First-principles data

1. MgSc₂N (#59): r2SCAN fraction of the positive contribution to thermal expansion canceled by modes with negative Grüneisen parameters at 300 K (r2SCAN) 0.00 %, α_V/3 at 300 K (r2SCAN, full QHA) 10.7 ×10⁻⁶ K⁻¹
2. Mg2Co5B4 (Fmmm): r2SCAN fraction of the positive contribution to thermal expansion canceled by modes with negative Grüneisen parameters at 300 K (r2SCAN) 1 %, α_V/3 at 300 K (r2SCAN, full QHA) 7.1 ×10⁻⁶ K⁻¹, E·⟨α_L⟩² (⟨α_L⟩ from r2SCAN at T = 300 K) 12.4 J/(m³ K²)